Computed values

We ran the study of adsorption in HSE06 (starting from r2SCAN+rVV10's structures) on the (0001) surface plane of GaBa<sub>3</sub>N<sub>3</sub> [P6<sub>3</sub>/m] and found that its HSE06-calculated sulfur adsorption energy ΔE_S is -1.24 eV.